DFT results

Experimentally, NaVO3 (C2/c) has a density of 2.91 g/cm³ (α, monoclinic, single crystal, directly measured). According to r2SCAN meta-GGA, alpha-NaVO3 in C2/c has a density of 2.92 g/cc, a decomposition energy (negative if stable) of -45 meV atom⁻¹ and a cohesion energy of 5.36 eV/atom.
According to r2SCAN+U, Ra3CoO5 in P63mc has a density of 7.84 g/cc and a decomposition energy (negative if stable) of 91 meV atom⁻¹.
At the DFT (PBEsol) level, tetragonal CuIr in P4/mmm shows a density of 16.45 g/cc, an average distance from each atom to its closest neighbor of 2.623 angstrom, an average nearest-neighbor distance around Ir (CN = 12) of 2.633 angstrom and an average nearest-neighbor distance around Cu (CN = 12) of 2.633 angstrom.
According to DFT (PBEsol), rhombohedral ScZrBeAl3 in R-3m has a density of 3.82 g/cc and a N(E_F) of 0.76 per eV per atom.
At the r2SCAN+rVV10 level, rhombohedral NaCrSe2 in R-3m shows a density of 4.74 g/cc and a cohesion energy of 3.67 eV/atom.
According to DFT (PBE), tetragonal CaCo2O4 in I-4 has a density of 4.07 g/cc, a decomposition energy (negative if stable) of 181 meV atom⁻¹, a cohesion energy of 4.96 eV/atom and a N(E_F) of 0.98 per eV per atom.
According to DFT (PBE), cubic U4Tc7Ge6 in Im-3m has a density of 11.90 g/cc, a decomposition energy (negative if stable) of -178 meV atom⁻¹, a cohesion energy of 6.07 eV/atom and a N(E_F) of 0.94 per eV per atom.
According to r2SCAN+U, tetragonal NiFeO(AsO4) in P4122 has a density of 4.73 g/cc.